{"formula": "Al2RuPd", "sg": "Fm-3m", "xc": "optB88-vdW", "lowest optical phonon at the zone centre (negative if imaginary) [cm⁻¹]": 170.5}
{"formula": "NbNi5", "sg": "F-43m", "case": "at 4 GPa", "xc": "PET-OMat-S (machine-learned potential)", "lowest optical phonon at the zone centre (negative if imaginary) [cm⁻¹]": 77.75}
{"formula": "CsScGeBr6", "sg": "P312", "case": "+4.5% shear strain between [11-20] and [0001]", "xc": "r2SCAN+D3(BJ)", "lowest optical phonon at the zone centre (negative if imaginary) [cm⁻¹]": 19.94, "mean electronic relative permittivity": 3.429, "long-wavelength refractive index (mean over directions)": 1.852}
{"formula": "TaWSe3S", "sg": "Pm", "case": "+1.5% biaxial strain in the (001) plane, other dimensions held", "xc": "r2SCAN+D3(BJ)", "lowest optical phonon at the zone centre (negative if imaginary) [cm⁻¹]": 59.70}
{"formula": "Mg4Pt2PdCu", "sg": "R-3m", "xc": "PET-OMat-S (machine-learned potential)", "lowest optical phonon at the zone centre (negative if imaginary) [cm⁻¹]": 66.20}
{"formula": "L12 CrNi3", "case": "+1% uniaxial strain along [001]", "xc": "GGA-PBEsol", "lowest optical phonon at the zone centre (negative if imaginary) [cm⁻¹]": 214.4}
{"formula": "Ag2GeTe3", "sg": "Imm2", "xc": "PET-OMat-S (machine-learned potential)", "remark": "metallic, and in good metals electrons carry most of the heat; the lattice part leaves out scattering by electrons, so may be too high", "lowest optical phonon at the zone centre (negative if imaginary) [cm⁻¹]": 27.46, "mean lattice thermal conductivity at 300 K [W/(m K)]": 1.151, "mean lattice thermal conductivity at 300 K with a single isotope of each element [W/(m K)]": 1.155}
{"formula": "zinc peroxide", "sg": "Pa-3", "case": "+3% biaxial strain in the (001) plane", "xc": "AM05", "lowest optical phonon at the zone centre (negative if imaginary) [cm⁻¹]": 108.0}
{"formula": "Ba2LaNbO6", "sg": "C2/m", "case": "+2% uniaxial strain along [100], other dimensions held", "xc": "LC-ωPBE", "lowest optical phonon at the zone centre (negative if imaginary) [cm⁻¹]": 10.14}
{"formula": "Nb2Ru3Co", "sg": "R-3m", "xc": "HSE", "lowest optical phonon at the zone centre (negative if imaginary) [cm⁻¹]": -158.3}
{"formula": "PbB2SiO6", "sg": "R-3", "xc": "MACE-MPA-0 (machine-learned potential)", "lowest optical phonon at the zone centre (negative if imaginary) [cm⁻¹]": 83.22}
{"formula": "La4Ti3O12", "sg": "R-3", "case": "+0.75% biaxial strain in the (0001) plane", "xc": "r²SCAN", "lowest optical phonon at the zone centre (negative if imaginary) [cm⁻¹]": 87.62, "mean electronic relative permittivity": 5.495, "long-wavelength refractive index (mean over directions)": 2.344, "birefringence (extraordinary less ordinary index)": -0.161}